## Sr3Ga3Ge2TaO14 [P321]
DFT (r2SCAN) results
net magnetic moment μ: 0.00 Bohr magnetons per atom

## trigonal Sr$_3$NiOs$_2$O$_9$ [P$\bar{3}$m1]
r2SCAN+U results
n(Ni 3d) per atom summed over filled states: 8.1
occupied Ni 3d band center relative to the valence band maximum: -4.02 eV
n(Os 5d) per atom summed over filled states: 5.3
occupied Os 5d band center relative to the valence band maximum: -4.87 eV
n(O 2p) per atom summed over filled states: 5.1
occupied O 2p band center relative to the valence band maximum: -4.06 eV